Calculated properties

## Ba3 N6 Si2 Sr2 [No. 15], n-type conduction
r2SCAN+SOC results
highest power factor over relaxation time (300 K): 2.9 ×10¹⁰ W/(m K² s)
highest power factor over relaxation time (600 K): 6.7 ×10¹⁰ W/(m K² s)